First-principles data

r²SCAN with HSE06 band edges gives Co on La's site in hexagonal La2O3 (space group P-3m1) a ZPL (e⁻ capture at q = 0) of 2.86 eV, a Franck-Condon shift dFC for capture of an electron by a center of charge 0 of 1.05 eV, an average phonon energy ⟨ħω⟩ for electron trapping at a defect of charge 0 of 64 meV, a lower limit on the Huang–Rhys factor for electron capture by a center of charge 0 of 16.4, a classical barrier for nonradiative electron capture in the 0 charge state of 0.78 eV and a peak photon energy emitted if electron capture by the 0 charge state is radiative of 1.81 eV.
r²SCAN with HSE06 band edges predicts that As vacancy in ZnGaAsS (space group R3m) (remark: further charges may be stable) has a ZPL (e⁻ capture at q = 0) of 1.14 eV, a Franck-Condon shift dFC for capture of an electron by a center of charge 0 of 0.37 eV, an average phonon energy ⟨ħω⟩ for electron trapping at a defect of charge 0 of 22 meV, a lower limit on the Huang–Rhys factor for electron capture by a center of charge 0 of 16.9, a classical barrier for nonradiative electron capture in the 0 charge state of 0.40 eV and a peak photon energy emitted if electron capture by the 0 charge state is radiative of 0.77 eV.
r²SCAN with HSE06 band edges predicts that an indium monovacancy (V_In) in 2H delafossite CuInO2 (remark: further charges may be stable) has a ZPL (e⁻ capture at q = -2) of 0.17 eV, a Franck-Condon shift dFC for capture of an electron by a center of charge -2 of 0.48 eV, an average phonon energy ⟨ħω⟩ for electron trapping at a defect of charge -2 of 54 meV and a classical barrier for nonradiative electron capture in the -2 charge state of 0.05 eV.
r²SCAN with HSE06 band edges gives a substitutional praseodymium impurity at the barium site (Pr_Ba) in double perovskite Ba2MgWO6 (remark: further charges may be stable) a no-phonon line energy for hole trapping by the defect in charge state 0 of 3.60 eV, a reorganisation energy λ for hole capture by a centre of charge 0 of 0.95 eV, a mean phonon energy Eph for capture of a hole by the 0 charge state of 75 meV, a Huang–Rhys factor (lower bound) for hole capture in the 0 charge state of 12.7, a classical barrier height Eb for nonradiative h⁺ capture at q = 0 of 1.86 eV and an emission peak energy for radiative hole capture in charge state 0 of 2.65 eV.
r²SCAN with HSE06 band edges predicts that O vacancy in Ba3MgNb2O9 (space group P-3m1) (site 6i at 0.17 0.83 0.67) (remark: further charges may be stable) has a no-phonon line energy for hole trapping by the defect in charge state +1 of 3.51 eV.
r²SCAN with HSE06 band edges predicts that a tin interstitial (Sn_i) in Sn2O(CN2) (space group Pccn, #56) (remark: further charges may be stable) has a ZPL (e⁻ capture at q = +2) of 1.33 eV and a Franck-Condon shift dFC for capture of an electron by a center of charge +2 of 0.98 eV.
r²SCAN with HSE06 band edges predicts that a substitutional barium impurity at the rubidium site (Ba_Rb) in Rb2ThF6 (space group P-62m, #189) (remark: further charges may be stable) has a no-phonon line energy for hole trapping by the defect in charge state 0 of 7.02 eV, a reorganisation energy λ for hole capture by a centre of charge 0 of 1.48 eV, a mean phonon energy Eph for capture of a hole by the 0 charge state of 47 meV, a Huang–Rhys factor (lower bound) for hole capture in the 0 charge state of 31.6, a classical barrier height Eb for nonradiative h⁺ capture at q = 0 of 5.15 eV and an emission peak energy for radiative hole capture in charge state 0 of 5.53 eV.
r²SCAN with HSE06 band edges gives a substitutional praseodymium impurity at the barium site (Pr_Ba) in BaSi7N10 (space group Pc, #7) a no-phonon line energy for hole trapping by the defect in charge state 0 of 3.92 eV, a reorganisation energy λ for hole capture by a centre of charge 0 of 0.91 eV, a mean phonon energy Eph for capture of a hole by the 0 charge state of 66 meV, a classical barrier height Eb for nonradiative h⁺ capture at q = 0 of 2.47 eV, an emission peak energy for radiative hole capture in charge state 0 of 3.00 eV and a PL FWHM (300 K, hole capture, initial charge 0) of 0.62 eV.
r²SCAN+rVV10 with HSE06 band edges gives a substitutional arsenic impurity at the sulfur site (As_S) in BaS2 (space group C2/c, #15) a no-phonon line energy for hole trapping by the defect in charge state -1 of 1.52 eV, a reorganisation energy λ for hole capture by a centre of charge -1 of 0.49 eV, a mean phonon energy Eph for capture of a hole by the -1 charge state of 23 meV, a Huang–Rhys factor (lower bound) for hole capture in the -1 charge state of 21.8, a classical barrier height Eb for nonradiative h⁺ capture at q = -1 of 0.53 eV and an emission peak energy for radiative hole capture in charge state -1 of 1.02 eV.
r²SCAN+rVV10 with HSE06 band edges predicts that a substitutional oxygen impurity at the antimony site (O_Sb) in SrMg2Sb2 (space group P-3m1, #164) has a no-phonon line energy for hole trapping by the defect in charge state 0 of 0.92 eV, a reorganisation energy λ for hole capture by a centre of charge 0 of 0.32 eV, a mean phonon energy Eph for capture of a hole by the 0 charge state of 32 meV, a Huang–Rhys factor (lower bound) for hole capture in the 0 charge state of 10.0, a classical barrier height Eb for nonradiative h⁺ capture at q = 0 of 0.28 eV and an emission peak energy for radiative hole capture in charge state 0 of 0.60 eV.
r²SCAN with HSE06 band edges gives a carbon monovacancy (V_C) in Al2CS (space group I-42d, #122) (remark: further charges may be stable) a no-phonon line energy for hole trapping by the defect in charge state +1 of 1.64 eV, a reorganisation energy λ for hole capture by a centre of charge +1 of 0.61 eV, a mean phonon energy Eph for capture of a hole by the +1 charge state of 41 meV, a Huang–Rhys factor (lower bound) for hole capture in the +1 charge state of 15.0, a classical barrier height Eb for nonradiative h⁺ capture at q = +1 of 0.43 eV and an emission peak energy for radiative hole capture in charge state +1 of 1.03 eV.
r²SCAN+rVV10 with HSE06 band edges gives a substitutional sulfur impurity at the oxygen site (S_O) in paralaurionite (Pb(OH)Cl) a ZPL (e⁻ capture at q = +1) of 2.91 eV, a Franck-Condon shift dFC for capture of an electron by a center of charge +1 of 1.19 eV, an average phonon energy ⟨ħω⟩ for electron trapping at a defect of charge +1 of 44 meV, a lower limit on the Huang–Rhys factor for electron capture by a center of charge +1 of 26.8, a classical barrier for nonradiative electron capture in the +1 charge state of 0.62 eV and a peak photon energy emitted if electron capture by the +1 charge state is radiative of 1.72 eV.